Simulation summary

- Nb$_{2}$PtS$_{6}$ (C2/m): HSE06 hybrid DFT computed E$_{gap}$ 0.00 eV